First-principles data

PdTcF6 in R-3
functional: r2SCAN shifted to the HSE06 gap
long-wavelength refractive index: 1.82
ε∞: 3.33
optical constant n at 589 nm: 1.91
long-wavelength birefringence: 0.051
refractive-index anisotropy at 589 nm: 0.066
reciprocal dispersive power: 11

C7H14INaO6 in C222_1, no. 20
functional: r2SCAN+rVV10 shifted to the HSE06 gap
long-wavelength refractive index: 1.60
ε∞: 2.56
optical constant n at 589 nm: 1.62
long-wavelength birefringence: 0.022
refractive-index anisotropy at 589 nm: 0.023
reciprocal dispersive power: 48

Cs2AgRhBr6 in Fm-3m, no. 225
functional: r2SCAN+rVV10 shifted to the HSE06 gap
long-wavelength refractive index: 2.32
ε∞: 5.39
optical constant n at 589 nm: 2.67
lowest photon energy with direct absorption coefficient α_dir ≥ 1 μm⁻¹: 2.34 eV
theoretical onset–gap separation (E_onset − E_gap): 0.80 eV
lowest photon energy with direct absorption coefficient α_dir ≥ 10 μm⁻¹: 2.83 eV

BaCa2CdCl8 in P2/m, no. 10
functional: r2SCAN+rVV10 shifted to the HSE06 gap
long-wavelength refractive index: 1.71
ε∞: 2.91
optical constant n at 589 nm: 1.73
long-wavelength birefringence: 0.025
refractive-index anisotropy at 589 nm: 0.026
reciprocal dispersive power: 42